Calculated properties

Within PET-OMat-S (machine-learned potential), cubic BaWO<sub>3</sub> (Pm-3m, cubic) is found to have a unit cell volume of 72.81 Å³, a number of atoms in the cell of 5 and a volume per atom of 14.56 Å³. rhombohedral strontium hexafluorotitanate (SrTiF<sub>6</sub>) (R-3m, rhombohedral) was studied in PET-MAD-S 1.6 (machine-learned potential), where its conventional cell volume (hexagonal axes) equals 309.3 Å³ and its number of formula units Z equals 3. Within r²SCAN+rVV10, monoclinic InAsTe<sub>3</sub> (P2<sub>1</sub>/m, monoclinic) is found to have a unit-cell volume of 300.9 Å³ and a number of atoms in the cell of 10. In3AsS2Se4 (Cm) was studied in r²SCAN+D3(BJ), where its cell volume equals 482.0 Å³, its number of formula units Z equals 2 and its volume per atom equals 24.10 Å³. Within PET-OMAD-S (machine-learned potential), orthorhombic Rh<sub>4</sub>Cu<sub>2</sub>Ag<sub>3</sub> (Immm, orthorhombic) is found to have a unit-cell volume of 253.5 Å³, a number of atoms in the cell of 18 and a volume per atom of 14.08 Å³. Within SevenNet-l3i5 (machine-learned potential), tetragonal Mg<sub>3</sub>Ni<sub>2</sub>O<sub>6</sub> (I4/mmm, tetragonal) (remark: doubtful: it relaxed to a cell whose proportions differ from the given one's by over 8%) is found to have a volume of the conventional unit cell (Z = 2) of 234.6 Å³. Within PBEsol, monoclinic VRe (P2<sub>1</sub>/m, monoclinic) is found to have a volume of the conventional unit cell (Z = 2) of 54.80 Å³. Within HSE06, cubic Y<sub>4</sub>PoTe<sub>3</sub> (Pm-3m, cubic) is found to have a unit cell volume of 236.1 Å³, a number of atoms in the cell of 8 and a volume per atom of 29.51 Å³. Within r2SCAN, gamma-cesium tetrafluoroaluminate is found to have a conventional cell volume (72 atoms) of 1261 Å³. tetragonal Sr<sub>2</sub>MgPb<sub>2</sub>O<sub>7</sub> (P-42<sub>1</sub>m, tetragonal) was studied in PBEsol, where its unit-cell volume (24 atoms) equals 414.2 Å³. trigonal Ag<sub>5</sub>Cu<sub>4</sub>Ge<sub>2</sub>Sb (P3m1, trigonal) was studied in PET-OMat-S (machine-learned potential), where its unit cell volume equals 202.6 Å³ and its number of atoms in the cell equals 12. Within PBEsol, orthorhombic NiPt<sub>3</sub>Ge<sub>2</sub> (Pmc2<sub>1</sub>, orthorhombic) is found to have a unit-cell volume (Z = 2) of 175.8 Å³. In2WO6 (P-31m) was studied in HSE06, where its unit cell volume equals 105.7 Å³ and its number of formula units Z equals 1. Within PBEsol, Zn3Sb2 (P-1) is found to have a volume of the unit cell (Z = 2) of 243.3 Å³. tetragonal RuCoPtNi (P4mm, tetragonal) was studied in PBEsol, where its unit cell volume equals 49.19 Å³ and its number of formula units Z equals 1. rhombohedral SrYIn<sub>4</sub>O<sub>8</sub> (R3m, rhombohedral) was studied in r2SCAN, where its volume of the conventional unit cell (hexagonal axes, Z = 3) equals 634.2 Å³. Within r2SCAN, Nb5MoSb2 (I4/mcm) is found to have a volume of the conventional unit cell (32 atoms) of 599.4 Å³. PtAuSb2 (P-3m1) was studied in MS2, where its unit cell volume equals 87.04 Å³ and its number of atoms in the cell equals 4. Within r2SCAN, IrSbP (P21212) is found to have a unit cell volume (Z = 4) of 224.3 Å³. Within r2SCAN, Ti2MoWGe4Si4 (C2) is found to have a volume of the unit cell of 351.0 Å³ and a number of formula units Z of 2. Within r2SCAN, monoclinic Zr<sub>2</sub>Fe<sub>2</sub>Al (C2/m, monoclinic) is found to have a unit cell volume (Z = 2) of 161.1 Å³. trigonal Na<sub>5</sub>TlO<sub>3</sub> (P3m1, trigonal) was studied in HSE06, where its cell volume V (9 atoms) equals 150.7 Å³ and its volume per atom equals 16.74 Å³. Within PBEsol, Fe5RhPt2 (P3m1) is found to have a volume of the conventional unit cell (8 atoms) of 103.4 Å³ and a volume per atom of 12.92 Å³. gamma-Zn3P2O8 (P21/c) was studied in PET-OMAD-S (machine-learned potential), where its unit cell volume equals 321.1 Å³ and its number of formula units Z equals 2.